## monoclinic Si₃As₄ (C2/m, No. 12)
r2SCAN results
average volume per atom: 25 Å3/atom

## rhombohedral In₅SbAlP₇ (R3m, No. 160)
r2SCAN results
average volume per atom: 26 Å3/atom

## tetragonal LiSmSi (P4/nmm, No. 129)
vdW-DF-cx results
average volume per atom: 20 Å3/atom

## triclinic CaHf₁₅O₃₁ (P1, No. 1)
r2SCAN results
average volume per atom: 11 Å3/atom